Simulation summary

We ran LDA on CsRbSn2Br6 (#123) and found that its unit cell volume is 372.1 Å³ and its number of atoms in the cell is 10.
We ran PET-MAD-S 1.6 (machine-learned potential) on Ge3Si2C (#44) and found that its conventional cell volume is 212.0 Å³ and its number of atoms in the cell is 12.
When Be2HgSSe2 (#36) is calculated with HSE06, the unit cell volume is 463.8 Å³ and the number of atoms in the cell is 24.
We ran PBE+D4 on Cd2SSe (#156) and found that its volume of the unit cell is 324.9 Å³ and its number of atoms in the cell is 12.
We ran non-SCC DFTB (tight binding) on SiO2 (P6222) and found that its cell volume is 117.2 Å³ and its number of formula units Z is 3.
When IrAlO4 (#109) is calculated with HSE06, the volume of the conventional unit cell is 231.1 Å³ and the number of atoms in the cell is 24.
We ran PET-OMAD-S (machine-learned potential) on W4V2CN5 (#156) and found that its unit cell volume is 114.2 Å³, its number of atoms in the cell is 12 and its volume per atom is 9.520 Å³.
We ran PBEsol on W2TaC3 (#187) and found that its volume of the conventional unit cell (6 atoms) is 63.58 Å³ and its volume per atom is 10.60 Å³.
When CoNi3Ge2Si2 (#6) is calculated with PET-OMat-S (machine-learned potential), the cell volume is 102.1 Å³ and the number of formula units Z is 1.
We ran r2SCAN on LiCo2IO6 (#146) and found that its cell volume V (hexagonal axes) is 294.0 Å³ and its number of atoms in the cell is 30.
We ran GFN1-xTB (tight binding) on WZrS4 (#187) (remark: doubtful: it relaxed to a cell whose proportions differ from the given one's by over 8%) and found that its conventional cell volume is 114.2 Å³ and its number of formula units Z is 1.
When MgZnO2 (P4/mmm) is calculated with PBEsol, the unit cell volume is 38.19 Å³ and the number of formula units Z is 1.